First-principles data

| crystal | symmetry | functional | hole Frohlich coupling | hole polaron binding [meV] | hole polaron mass [m_e] | mean longitudinal polar phonon [meV] |
|---|---|---|---|---|---|---|
| RhTeCl | C2/m | r2SCAN+rVV10 and r2SCAN | 0.788 | 19 | 1.5 | 24 |